| compound | space group | theory | second-order elastic constant C44 [GPa] | direction-averaged Drude plasma frequency [eV] | ρ0λ averaged over transport directions [10⁻¹⁶ Ω m²] | Poisson's ratio from the Hill-averaged bulk and shear moduli | polycrystalline longitudinal sound velocity [km s⁻¹] | aggregate shear-wave velocity VS [km s⁻¹] |
|---|---|---|---|---|---|---|---|---|
| RhCuAs | No. 216 | DFT-PBEsol | 42.67 | 6.870 | 7.105 | 0.422 | 4.733 | 1.735 |